DFT results

DFT-r2SCAN gives Ti5IrGa2 [I4/mmm] a states at the Fermi level of 0.52 per eV per atom.